Simulation summary

Hf₆Ti₂N₉ in Immm | r²SCAN | net moment: 0.00 μB/atom
CePtH₅ in Imm2 | r²SCAN | energy above hull: 0.0 meV/atom | cohesive energy: 3.57 eV/atom | density: 7.85 g/cm³ | formation energy with spin-orbit coupling: -0.521 eV/atom
Ag₂HgGeTe₂Se₂ in Fmm2 | r2SCAN + SOC (remark: The undoped crystal's own electrons and holes change the coefficient by 10 μV/K or more up to 10¹⁹ per cm³ at 300 K, up to 10²⁰ at 600 K and up to 10²⁰ at 900 K, and the second set's often at heavier doping and lower temperature too. Those values, of which some even have their sign reversed, hang on the overlap, and on giving electrons and holes the same relaxation time. r2SCAN can close a real gap. HSE06 gives these bands a gap of 0.20 eV) | undoped Seebeck coefficient (a, 300 K): 20 μV/K | undoped Seebeck coefficient (a, 600 K): 29 μV/K | undoped Seebeck coefficient (a, 900 K): 26 μV/K | undoped Seebeck coefficient (b, 300 K): -110 μV/K | undoped Seebeck coefficient (b, 600 K): -138 μV/K | undoped Seebeck coefficient (b, 900 K): -148 μV/K
Cd₄SbAsBr₂ in I4̄, on the lattice of Cd4SbAsI2 | HSE06 | lowest optical phonon at the zone centre (negative if imaginary): -28.56 cm⁻¹
ordered CdTe₀.₂₅Se₀.₇₅ in P4̄3m, valence-band holes | HSE06 + SOC | highest power factor over relaxation time (300 K): 6.2 ×10¹⁰ W/(m K² s) | highest power factor over relaxation time (600 K): 19 ×10¹⁰ W/(m K² s) | highest power factor over relaxation time (900 K): 38 ×10¹⁰ W/(m K² s)
Ga3InNAs3 in Amm2 | PBEsol | lowest optical phonon at the zone centre (negative if imaginary): 34.84 cm⁻¹
Y₆BiSb₂Se₃ in C2/m | r2SCAN+rVV10 | elastic constant (C46): -11.6 GPa
Na₃Sr₂YbBi₃ in Amm2 | r2SCAN+rVV10 | sunlight absorbed by an opaque piece: 64 % | daylight through a 10 nm film: 34 % | width of hyperbolic range: 0.00 eV | mean interband ε2 from 800 to 2500 nm: 2.0
PaCr₂B₆ in Immm | r²SCAN | mean Bader basin volume (Pa): 17.3 Å³ | mean Bader basin volume (Cr): 8.4 Å³ | mean Bader basin volume (B): 7.9 Å³
Sr2NdBiO6 in P21/c, (11-3) surface | r²SCAN (remark: 4f levels left out) | surface ionization energy: 5.17 eV
Pb2FeNbO6 in P4/mmm | PBEsol+DMFT | largest lasting moment of a d shell in the paramagnet: 4.607 μB | largest instantaneous moment of a d shell: 4.646 μB
CaYSe₂F in P4/nmm | r²SCAN (remark: without LO-TO splitting) | top optical phonon: 335 cm-1